First-principles data

| Formula | Space group | System | Theory | Remark | Result |
|---|---|---|---|---|---|
| thortveitite-type Sc2Ge2O7 | C2/m, monoclinic | P = 3 GPa | BEEF-vdW | - | volume per atom 12.7 Å^3/atom |
| Sc3HfN4 | Pm-3m, cubic | - | phonons alone in r²SCAN, at 300 K | - | electron mean free path λ at 300 K (r2SCAN) 16.5 nm |
| CsCuRhF6 | Imma, orthorhombic | - | r²SCAN | - | bulk modulus divided by modulus of rigidity 4.04; longitudinal wave speed cL 3.95 km s⁻¹; transverse speed of sound 1.70 km s⁻¹; mean sound velocity vm 1.92 km s⁻¹; Debye temperature TD 229 K; minimum phonon thermal conductivity 0.65 W m⁻¹ K⁻¹ |
| InAsO4·H2O | P-1, triclinic | - | r²SCAN | - | average second-order on-site IFC of In atoms 269 N/m; average second-order on-site IFC of H atoms 251 N/m; average second-order on-site IFC of As atoms 787 N/m; average second-order on-site IFC of O atoms 329 N/m |
| InAsP (62.5% P)–HgCdSe (50% Hg) heterointerface on GaSb(110) | - | - | HSE06 with spin–orbit coupling | - | valence band offset of InAs0.375P0.625 with respect to Hg0.5Cd0.5Se 0.244 eV; calculated Eg(InAs0.375P0.625) 0.579 eV; calculated Eg(Hg0.5Cd0.5Se) 0.515 eV |
| C20H30Cl2O2P2Pt | P-1 | - | r²SCAN+rVV10 | - | incompressibility 11 GPa |
| PdAg3Zn6 | P21/m | - | r²SCAN | - | worst-axis ρ0λ 13.0 ×10⁻¹⁶ Ω m² |
| In3VO6 | R-3, rhombohedral | - | PBEsol+U, on the structure from r²SCAN+U, of the electrons alone, at long wavelengths | - | n_max − n_min 0.062; refractive index (RI) 2.303 |
| AuSbS2 | Pnma, orthorhombic | - | rVV10 | - | hole effective mass mh* harmonically averaged over directions 0.950 m_e |
| Rb2ReI4Br2 | C2/m, monoclinic | - | r²SCAN+rVV10 | - | magnitude of the Re spin magnetic moment with spin-orbit coupling 1.91 μ_B |
| SrGa2Te2Se2 | Cccm | (023) surface | r²SCAN | may be polar | γ_surf 0.35 J m⁻² |
| Na2LiCrF6 | P21/c, monoclinic | - | r²SCAN+U | - | magnetic moment 0.30 μB per atom |
| FrRuF6 | R-3m, rhombohedral | - | HSE | - | calculated minimum direct energy gap 3.93 eV |
| MgZnGe2P4 | I-4 | on the lattice of MgCdGe2P4 | HSE12s | - | calculated energy band gap 1.79 eV |
| La2Cu2Ga3 | C2/m, monoclinic | - | r²SCAN | - | unscreened Drude plasma energy 3.70 eV; lowest bare plasma energy over all polarisations 3.53 eV; lowest-energy plasmon 12.98 eV; plasmonic FOM (−Re ε/Im ε) at 633 nm 0.10; solar absorptance αs (opaque) 39 %; light transmittance τv of a 10 nm layer 22 % |
| Ca4Zr3V8WO32 | Cm, monoclinic | - | r²SCAN | - | density 4.27 g/cm³; energy relative to competing phases 60 meV per atom; cohesive energy per atom 6.30 eV/atom |
| V4GaAl | P4/mmm | - | r²SCAN with spin–orbit coupling | - | magnetocrystalline anisotropy K 0.12 MJ/m³; magneto-crystalline anisotropy energy E_MCA 0.016 meV per magnetic atom |
| CaN2Cl2 | C2/m, monoclinic | - | vdW-DF-cx | - | electron band mass 2.77 m_e |
| skutterudite NiSb3 | - | - | r²SCAN | - | superconducting gap Δ 0.052 meV; London penetration depth λL 61 nm; coherence length 1400 nm; renormalized Sommerfeld coefficient γ0(1 + λep) 7.9 mJ/(K² mol of formula units); D(EF) including both spins 0.59 per eV per atom; ħω_p 3.9 eV |
| FeRu2Ga | Fm-3m | at 6 GPa | v2-sregTM | - | magnetic moment 0.79 μB per atom |
| C10H8Cl2O3 | Cc | - | r²SCAN+rVV10 | - | electron effective mass along b 2.9 m_e; me* along c 13 m_e |
| Li2GeF6 | P42/mnm, tetragonal | antisite Ge on the Li sublattice (GeLi), at the chemical potential limit most favorable to the defect | r²SCAN with HSE06 band edges | further charges may be stable | defect formation energy of the +3 charge state for EF at the valence band edge -10.48 eV; defect formation energy of the +2 charge state for EF at the valence band edge -6.55 eV; defect formation energy of the +1 charge state for EF at the valence band edge -3.60 eV |
| In3Al2Sb5 | I-4m2 | - | HSE | - | ΔEf -0.24 eV/atom |
| PbBiS2F | P4/nmm | - | r²SCAN shifted to the HSE06 gap with spin–orbit coupling | - | calculated absorption onset relative to the band gap 0.00 eV; direct absorption edge (α = 10 μm⁻¹) 1.41 eV; optical absorption coefficient for vertical transitions at a wavelength of 589 nm 50 per μm; maximum theoretical PV efficiency for a 0.5-micrometer-thick absorber (direct absorption only) 26.8 % |